DFT-r2SCAN run on BaCa2LaPd (P4/mmm, #123) finished: shear modulus G = 14.6 GPa, Young's modulus = 37.2 GPa, lateral contraction ratio ν = 0.27, theoretical density = 3.88 g/cm3, bulk modulus under hydrostatic loading = 26.5 GPa, universal anisotropy index A^U = 0.45
r2SCAN+U run on Ni2GaO4 (Fd-3m, #227) finished: theoretical density = 6.00 g/cm3
PBE0 run on melilite-type Ca2ZnSi2O7 finished: theoretical E_g = 6.6 eV
DFT-r2SCAN run on Mg2Al3CrS8 (R-3m) finished: u_rms of S along c at 298 K = 0.083 Å, root-mean-square displacement of sulfur perpendicular to the c axis at 298 K = 0.082 Å
DFT-r2SCAN run on LaCoRhAs2 (P4/nmm, #129) (remark: metallic, and in good metals electrons carry most of the heat) finished: ratio of bulk to shear moduli (K/G) = 1.89, longitudinal sound velocity = 5.31 km s⁻¹, S-wave velocity V_S = 2.96 km s⁻¹, average speed of sound = 3.30 km s⁻¹, θ_Debye = 379 K, minimal lattice thermal conductivity (k_min) = 0.93 W/m-K
DFT-r2SCAN run on La2RuCu3Sn4 (P-4m2, #115) finished: occupation n_5d per La atom = 2.2, centroid of the occupied La 5d PDOS (E_F = 0) = -2.30 eV, occupation n_4f per La atom = 0.2, centroid of the occupied La 4f PDOS (E_F = 0) = -1.61 eV, occupation n_4d per Ru atom = 7.5, centroid of the occupied Ru 4d PDOS (E_F = 0) = -1.94 eV
PET-OMat-S (machine-learned potential) run on Te (P3_121, #152), sheared by +3% between the [0001] and [1-100] axes finished: strain energy per atom = 2.228 meV atom⁻¹, shearing stress = 0.710 GPa
MS2 run on KSrSb (F-43m, #216) finished: theoretical E_g = 1.8 eV
DFT-r2SCAN run on Ga14AlSn (P4/mmm) finished: EFG V_zz (Al) = 0.56 ×10²¹ V/m², EFG asymmetry parameter η at the Al site = 0.00, magnitude of C_Q(Al) = 1.99 MHz, highest ν_NQR(Al) = 0.598 MHz, EFG V_zz (Sn) = 5.86 ×10²¹ V/m², EFG asymmetry parameter η at the Sn site = 0.00
DFT-r2SCAN run on Nb4VGa3 (I4/mcm, #140) finished: density of states at the Fermi level = 0.55 per eV per atom
r2SCAN+rVV10 with HSE06 band edges run on α-SnWO4 (100)/tetragonal Zr3GeO8 (101) finished: valence band step from Zr3GeO8 to SnWO4 = 2.11 eV, conduction band step from Zr3GeO8 to SnWO4 = -1.83 eV
r2SCAN+rVV10 run on Mg4SnSe6 (Cc, #9) finished: theoretical minimum direct band gap = 2.24 eV, theoretical electronic band gap E_g with SOC included = 2.15 eV
DFT-HSE06 run on Li4HP5O15 (P-1) finished: theoretical minimum direct band gap = 8.02 eV, theoretical electronic band gap E_g with SOC included = 7.97 eV
r2SCAN with HSE06 band edges run on Zn3SeS2 (Cc), S vacancy, site 4a at 0.39 0.25 0.63, in the growth that favours it most (remark: further charges may be stable) finished: midgap formation energy = 2.17 eV
PBEsol+DMFT run on Ru5Ni3 (P-6m2, #187), Ag_{Ru} center (site 2 of 3), doped with 5% silver finished: maximum PM-phase persistent d-shell moment = 0.194 Bohr magnetons, max. instantaneous d moment = 1.586 Bohr magnetons
DFT-r2SCAN run on Cs8Ga5H15 (Fd-3, #203) finished: average Bader volume per Cs atom = 40.3 Å3, average Bader volume per Ga atom = 19.8 Å3, average Bader volume per H atom = 14.8 Å3
DFT-r2SCAN run on Ag3In8Ga (I4/mmm, #139) finished: shear modulus G = 15 GPa, Young's modulus = 42 GPa
r2SCAN+rVV10 run on CaIn2Se4 (Cccm, #66) finished: m_e* along a = 0.22 m_0, electron effective mass along c = 0.85 m_0, electron effective mass along the b axis = 5.7 m_0
r2SCAN+rVV10 run on KTl2PaS4 (P2/m, #10) finished: volume = 28 Å³ per atom
DFT-PBEsol run on RhPt2Ni2Al5 (110) (P4/mmm, #123), d_slab = 4.2 Å finished: surface energy γ = 1.7 J m⁻²
DFT-HSE06 run on Ta3O7F (Cmm2, #35), temperature: 300 finished: c-axis lattice thermal conductivity at 300 K from the Boltzmann transport equation with HSE06 = 16.63 W/m-K
PET-MAD-S 1.6 (machine-learned potential) run on In2GaN3 (Immm, #71) finished: E_form = 0.0 eV/atom
r2SCAN with hybrid band edges run on amorphous Zr0.6Ga0.4O1.8 in contact with 4H-SiC (remark: a learned potential made the glass; this method failed a lab check: barrier for electrons) finished: conduction-band offset ΔE_c (Zr0.6Ga0.4O1.8 minus 4H-SiC) = 0.498 eV
DFT-r2SCAN run on Sr7H12Cl2 (P-6, #174), temperature: 300 K finished: median MFP of heat-carrying phonons = 25 nm, thermal-conductivity-weighted median phonon group velocity = 2.2 km s⁻¹, median phonon lifetime (heat-carrying modes) = 13 ps